Simulation summary

Q: What does r2SCAN+D3 give for Ta3SI4Br3 [P3m1, #156]?
A: The unit cell volume (Z = 1) is 307.8 Å³.